Computed values

Sc4CoPt3 (Pmmm) was studied in DFT (r2SCAN), where its log moment slope with log volume equals 0.93 and its hydrostatic bulk modulus equals 138 GPa.